r²SCAN predicts that Ag₃BiF₈ (space group P2) has a μ_0M_s of 0.10 T and a degree of spin polarisation at the Fermi energy of -100 %. r²SCAN+rVV10 gives Rb₂CoFeS₄ (space group Fddd) a μ_0M_s of 0.057 T and a degree of spin polarisation at the Fermi energy of 100 %. r²SCAN predicts that Sc₂Ni₃Ru (space group P6₃/mmc) has a μ_0M_s of 0.064 T and a degree of spin polarisation at the Fermi energy of -20 %. r²SCAN gives Ba2LuTcO6 (space group Fm-3m) a μ_0M_s of 0.16 T and a degree of spin polarisation at the Fermi energy of 100 %. r²SCAN gives Li₄Y₃MnSe₈ (space group R-3m) a μ_0M_s of 0.13 T and a degree of spin polarisation at the Fermi energy of 100 %. r²SCAN+U predicts that MnPaF₆ (space group R-3) has a μ_0M_s of 0.46 T. r²SCAN+rVV10 predicts that NaPdH₂F₈ (space group P-1) has a μ_0M_s of 0.083 T. r²SCAN gives Fe₂Pd₈Sn (space group C2/m) a μ_0M_s of 0.58 T and a degree of spin polarisation at the Fermi energy of -47 %. r²SCAN gives Co2PdPtSi2 (space group P4mm) a μ_0M_s of 0.079 T and a degree of spin polarisation at the Fermi energy of -34 %. r²SCAN gives Hf₂ZrV₉ (space group R-3m) a μ_0M_s of 0.017 T and a degree of spin polarisation at the Fermi energy of -16 %. r²SCAN predicts that Sc₂Mn₄Si₃C₃ (space group C2/c) has a μ_0M_s of 0.002 T and a degree of spin polarisation at the Fermi energy of -9 %. r²SCAN+U gives Ni3Mn2V(PO4)6 (space group R3) a μ_0M_s of 0.35 T and a degree of spin polarisation at the Fermi energy of 100 %. r²SCAN+rVV10 predicts that Ba2MnScTe5 (space group Cmc21) has a μ_0M_s of 0.15 T and a degree of spin polarisation at the Fermi energy of 100 %. r²SCAN gives CrPd14Ga (space group P4/mmm) a μ_0M_s of 0.14 T and a degree of spin polarisation at the Fermi energy of 29 %. r²SCAN+U gives YCu₃Pt₄O₁₂ (space group Im-3) a μ_0M_s of 0.12 T and a degree of spin polarisation at the Fermi energy of -61 %. r²SCAN+U gives TlCeCu₂F₈ (space group I422) a μ_0M_s of 0.064 T.